Calculated properties

formula, space group, theory, net moment [μB per atom]
Fe2U2C3, C2/m, r²SCAN, 0.00
SnNiCoSc, F-43m, r²SCAN, 0.49
Mo3CoK4O12, P-1, r2SCAN+U, 0.00
lanthanum scandate, R3c, r²SCAN, 0.00
UAg2Tl2Se4, C2/m, r2SCAN+rVV10, 0.22
orthorhombic cobalt monophosphide, -, optB86b-vdW, 0.00
Zr3SeS5, Pmn21, r2SCAN+rVV10, 0.00
L12 GaFe3, Pm-3m, optB88-vdW+SOC, 1.72
Sn3Pt2NiCeLa2, Amm2, r²SCAN, 0.00
AmPtSr2O6, P21/c, r²SCAN, 0.50
SnMo2Se5, P-1, r2SCAN+rVV10, 0.00
SrLa3Rh, P63/mmc, r²SCAN, 0.20